Computed values

According to r²SCAN, Be₈GeSi₂As₂Se₇ (Pmm2, #25) has a formation enthalpy of -0.69 eV per atom.

According to r²SCAN, Ca3Pt2Zn2As4 (P-3m1) has a density of states at the Fermi level with spin-orbit coupling of 0.31 per eV per atom.

At the r²SCAN level, ZrTaCr (Imma, #74) shows a Vzz(Zr) of -2.41 ×10²¹ V/m², an EFG asymmetry (Zr) of 0.74, a Zr quadrupolar coupling magnitude of 10.2 MHz, a max. NQR freq. (Zr) of 2.83 MHz, a Vzz(Ta) of -4.99 ×10²¹ V/m² and an EFG asymmetry (Ta) of 0.12.

According to r2SCAN+rVV10, Fe₃Co₂Ni (P3̄m1, #164) has a D_calc of 8.40 g/cc, an energy relative to competing phases of 69 meV per atom, an E_coh per atom of 5.06 eV per atom and a DOS at the Fermi level of 1.44 per eV per atom.